crystal  symmetry  method  conventional cell volume (Z = 2) [Å³]
Au4LaSr  Cmmm  HSE06  306.6